Computed values

At the r²SCAN level, the C–As complex (C_Ga–As_N) in wurtzite gallium mononitride (remark: As_N–C_Ga can rearrange into a lower defect) shows a metastable transition level above valence band (+3/+2) of -0.11 eV.
According to HSE06, Si on Y's site in cubic Y2O3 in Ia-3 has a net spin moment (charge +2) of 1 μB, a net spin moment (charge +1) of 0 μB and a net spin moment (charge -1) of 0 μB.
According to r²SCAN + SOC, electrons in barium pyroselenite (BaSe2O5) in P21/c, monoclinic has a Seebeck coefficient at 600 K (doping 1e+18 per cm³) of -743 μV/K, a Seebeck coefficient at 600 K (doping 1e+19 per cm³) of -545 μV/K, a Seebeck coefficient at 600 K (doping 1e+20 per cm³) of -346 μV/K and a Seebeck coefficient at 600 K (doping 1e+21 per cm³) of -151 μV/K.
According to r²SCAN, Ce2AgO2S2 in P-3m1 has a spin polarisation of current of 100 %.